First-principles data

chalcostibite copper antimony disulphide was studied in r2SCAN+rVV10, where its unit-cell volume (16 atoms) equals 328.7 Å³. Within TM, Ta2NbWSe6 [R3] is found to have a unit cell volume (hexagonal axes, Z = 3) of 597.1 Å³. Within PBEsol+D3(BJ), ordered Mg₀.₅Zn₀.₅O [Pmn2₁, No. 31] is found to have a volume of the unit cell (8 atoms) of 93.79 Å³. Ga₄Cd₂GeAs₄Se₄ [I4̄m2, No. 119] was studied in r2SCAN+rVV10, where its cell volume V (30 atoms) equals 738.3 Å³ and its volume per atom equals 24.61 Å³. Pt2In3Al [Cmmm] was studied in PBEsol, where its cell volume V equals 491.6 Å³ and its number of atoms in the cell equals 24. YPdHgGe2 [F222] was studied in PBEsol, where its cell volume V (Z = 4) equals 385.2 Å³. HfTaNb [Imma] was studied in HISS+SOC, where its unit cell volume equals 238.4 Å³, its number of formula units Z equals 4 and its volume per atom equals 19.87 Å³. Sn₂ZrSe₆ [P3̄1c, No. 163] was studied in rev-vdW-DF2, where its cell volume V (Z = 2) equals 472.9 Å³.